| crystal | symmetry | method | absorption of a small sphere in water (400 to 700 nm) [μm²/μm³] | absorption of a small sphere in water (700 to 1350 nm) [μm²/μm³] |
|---|---|---|---|---|
| SnBiAsS | Pmm2 | r2SCAN+rVV10 | 9.5 | 2.3 |
| Cu2TiSn | Pmmn | r2SCAN meta-GGA | 15 | 6.1 |
| Pd3B | P6_322 | r2SCAN meta-GGA | 21 | 5.2 |
| LaAuSb2 | P4/nmm | r2SCAN+rVV10 | 12 | 5.6 |